monoclinic nickel bismuth iodide (Ni4Bi13I6) (P2/m) by r2SCAN+rVV10 => spin polarization of the current (negative for minority spin) 0.0 %, rms Fermi velocity 5.51 10⁵ m/s, ħω_p (minimum over directions) 0.33 eV, ρλ figure of merit 48.9 10⁻¹⁶ Ω m², ρ0λ along the optimal transport axis 19.2 10⁻¹⁶ Ω m², ħω_p (largest principal component) 3.89 eV
tetragonal strontium mercury titanium oxide (SrHgTi2O6) (P42/nmc) by r2SCAN meta-GGA => volumetric mass density 6.86 g/cc, energy above the lowest-energy combination of other phases 37 meV/atom, crystal binding energy relative to isolated atoms 5.64 eV per atom